Simulation summary

Formula, Space group, System, Functional, Result
MnSr2Sb2 (101) surface, #62, "outermost layer 2 Sr, subsurface 2 Mn, 2 Sr, Sb, 2 Sb, 2 Sr, 2 Sb, Sr2Sb2, SrSb2 and MnSb3", r²SCAN+rVV10, outward relaxation of surface Sr atoms relative to the slab center -0.44 Å
Hg4Ag5P8Cl5 (001) surface, #12, "outermost layer half a plane of Ag, subsurface 2 Cl", r2SCAN, outward relaxation of surface Ag atoms relative to the slab center -0.42 Å
Ba4BiO6, R-3c, "(01-12) surface, ending in half a plane of Bi over O", r2SCAN, outward relaxation of surface Bi atoms relative to the slab center 0.15 Å
B2 ZnSm (111) surface, -, "outermost layer half a plane of Zn, subsurface Sm", r2SCAN, outward relaxation of surface Zn atoms relative to the slab center -0.38 Å
Ba3OS2, P-3m1, "(10-12) surface, ending in Ba over S", r²SCAN+rVV10, outward relaxation of surface Ba atoms relative to the slab center -0.15 Å
sodium tellurate(IV), #14, "(100) slab, outermost layer O, subsurface Na2TeO", r2SCAN, outward relaxation of surface O atoms relative to the slab center -0.06 Å
Ba2LaAlSe5, Cmc21, "(010) surface, ending in Se over Se", r²SCAN+rVV10, outward relaxation of surface Se atoms relative to the slab center -0.10 Å
GdGa, Cmcm, "(010) surface, ending in Gd over Ga", r2SCAN, outward relaxation of surface Gd atoms relative to the slab center -0.14 Å
Hg2Sr (001) surface, #74, "outermost layer Sr, subsurface 2 Hg", r2SCAN, outward relaxation of surface Sr atoms relative to the slab center -0.38 Å
Nb5Sb4 (100) surface, #87, "outermost layer Sb, subsurface Nb", r2SCAN, outward relaxation of surface Sb atoms relative to the slab center 0.46 Å
Fe2Ga3, P-3m1, "(10-10) surface, ending in half a plane of Ga over FeGa", r2SCAN, outward relaxation of surface Ga atoms relative to the slab center 0.01 Å
zeta′-GaAg2 (10-10) surface, -, "outermost layer Ag, subsurface Ga, Ag and GaAg2", r2SCAN, outward relaxation of surface Ag atoms relative to the slab center -0.13 Å
Ti2Pr2O5S2 (107) surface, #139, "outermost layer S, subsurface PrO, Ti, S, O, O, O, PrO and Ti", r2SCAN, outward relaxation of surface S atoms relative to the slab center -0.49 Å
Zr2MgN (10-11) surface, #166, "outermost layer half a plane of Mg, subsurface Zr", r2SCAN, outward relaxation of surface Mg atoms relative to the slab center -0.12 Å
lanthanum fluoride molybdate (001) surface, #12, "outermost layer O, subsurface Mo", r2SCAN, outward relaxation of surface O atoms relative to the slab center -0.08 Å
AlNi20B14 (100) surface, #225, "outermost layer B, subsurface 4 B", r2SCAN, outward relaxation of surface B atoms relative to the slab center -0.51 Å
In2Bi2Te5 (10-10) surface, #164, "outermost layer BiTe2, subsurface In2Te", r²SCAN+rVV10, outward relaxation of surface Bi atoms relative to the slab center 0.43 Å
SrMn(CO3)2, R-3, "(0001) surface, ending in half a plane of Mn over CO3", r²SCAN+U, outward relaxation of surface Mn atoms relative to the slab center -0.63 Å
ordered Zr0.75Ti0.25N (110) surface, #221, "outermost layer half a plane of Zr2N2, subsurface ZrTiN2", r2SCAN, outward relaxation of surface Zr atoms relative to the slab center -0.21 Å; outward relaxation of surface N atoms relative to the slab center -0.13 Å
IrBiBa2O6 (100) surface, #2, "outermost layer half a plane of Bi, subsurface O", r2SCAN, outward relaxation of surface Bi atoms relative to the slab center -0.23 Å
Cu3AsSe4 (001) surface, #121, "outermost layer half a plane of Cu, subsurface 2 Se", r2SCAN, outward relaxation of surface Cu atoms relative to the slab center -1.14 Å
InSr5Ge2 (001) surface, #140, "outermost layer half a plane of In, subsurface 2 Sr", r2SCAN, outward relaxation of surface In atoms relative to the slab center -0.42 Å
CsBC3BrF9 (110) surface, #198, "outermost layer F (out of CF), subsurface half a plane of F, half a plane of F, half a plane of F, F, C (out of CF) and C", r2SCAN, outward relaxation of surface F atoms relative to the slab center 0.01 Å
C10H13O11Pr (111) surface, #2, "outermost layer H, subsurface H2O", r²SCAN+rVV10, outward relaxation of surface H atoms relative to the slab center -0.01 Å